Computed values

amorphous Si39Se50Te11 | r2SCAN+rVV10 (remark: a learned potential made the glass) | high-frequency relative permittivity (ε∞): 5.66 | ε_static: 7.28
Ge0.45Se0.55 glass | r2SCAN+rVV10 (remark: a learned potential made the glass) | high-frequency relative permittivity (ε∞): 9.64 | ε_static: 18.8
Ga0.08Si0.29Te0.63 glass | r2SCAN+rVV10 (remark: a learned potential made the glass) | high-frequency relative permittivity (ε∞): 8.50 | ε_static: 11.1
Ta0.41Hf0.33Ge0.26O2.21 glass | r2SCAN+rVV10 (remark: a learned potential made the glass) | high-frequency relative permittivity (ε∞): 3.78 | ε_static: 13.8
amorphous Hf56Al35Si9 oxynitride with 30% N | r2SCAN+rVV10 (remark: a learned potential made the glass) | high-frequency relative permittivity (ε∞): 4.50 | ε_static: 17.2
amorphous Ta65Sc35 oxide | r2SCAN+rVV10 (remark: a learned potential made the glass) | high-frequency relative permittivity (ε∞): 4.37 | ε_static: 20.6
Ge0.29S0.71 glass | r2SCAN+rVV10 (remark: a learned potential made the glass) | high-frequency relative permittivity (ε∞): 4.29 | ε_static: 5.71
Ta0.59Sc0.23Ti0.13La0.05O2.15 glass | r2SCAN+rVV10 (remark: a learned potential made the glass) | high-frequency relative permittivity (ε∞): 4.48 | ε_static: 21.0